Calculated properties

crystal & symmetry & case & method & remark & result \\
\hline
monoclinic Rb2CaPaS4 & P2/m & - & r2SCAN+rVV10 & - & sizes of spin moments (with spin-orbit coupling, Pa) 0.84 μB \\
rhombohedral BaSb2B2O7 & R32 & - & hybrid DFT (HSE06) & - & computed band gap 3.59 eV \\
C11b Ti2Pd & - & vanadium-on-palladium substitution, 1 in every 9 substituted & DFT (PBEsol) & - & substitution energy 1.70 eV \\
tetragonal Hf2TiAl & P4/mmm & - & DFT (r2SCAN) & - & formation energy -0.24 eV per atom \\
3C-SiC & - & Br_i migration, +1 charge state & DFT (r2SCAN) & r2SCAN's barrier changed by -0.31 eV from the smaller supercell to the larger, so it may not be converged in the cell's size; In r2SCAN a form with the displaced host atom further from the guest, or the host further rearranged, lies up to 0.4 eV below the lowest compact form; this method missed its lab check & migration barrier (in all three dimensions) 1.43 eV \\
Ti2VAl5B16 & P6/mmm & - & r2SCAN with the coupling to phonons & - & Sommerfeld coefficient γ in r2SCAN 14.92 mJ/(mol K²) \\
monoclinic TaP2O7 & P21 & - & DFT (r2SCAN) & - & magnetic moment 0.10 μB per atom \\
Ho3CuSiS7 & P63 & - & DFT (r2SCAN) & - & elastic constant (C11) 140 GPa; elastic constant (C12) 44.6 GPa; elastic constant (C13) 57.6 GPa; elastic constant (C33) 89.5 GPa; elastic constant (C44) 41.8 GPa \\
monoclinic PrScSiO5 & C2/c & - & DFT (r2SCAN) & - & density 4.62 g/cm³ \\
chalcopyrite MnGeAs2 & - & - & HSEsol & - & formation energy -0.22 eV per atom \\
cubic WCo4Al & F-43m & - & DFT (r2SCAN) & doubtful; without LO-TO splitting & highest zone-center phonon 406 cm⁻¹ \\
monoclinic AgHgPS3 & Cc & - & r2SCAN shifted to the HSE06 gap & - & computed onset above band gap 0.42 eV; onset of direct absorption at 10 per μm 2.69 eV; direct absorption at 589 nm 0.00 per μm; efficiency of an ideal solar cell 0.5 μm thick by direct absorption 12.2 % \\
melt-quenched amorphous GeAsTe (atomic ratio Ge:As:Te = 32:24:44) & - & - & r2SCAN+rVV10 & a learned potential made the glass & density 5.319 g/cm³; Young's modulus 27.069 GPa; mean coordination 2.900; mean bond length 2.607 Å; formation energy 0.072 eV/atom \\
moskvinite KNa2YSi6O15 & - & aluminum-on-silicon substitution (Al_Si), Wyckoff 16j, x = 0.17, y = 0.15, z = 0.47 & DD-RSH-CAM & - & transition level above valence band (0/-1) 3.87 eV; transition level below conduction band (0/-1) 5.72 eV \\
monoclinic CoMnSeO6 & C2/c & - & r2SCAN+U & - & energy above hull 119 meV/atom; density 5.59 g/cm³ \\
monoclinic In4PAs3 & C2/m & - & hybrid DFT (HSE06) & - & formation energy -0.07 eV per atom \\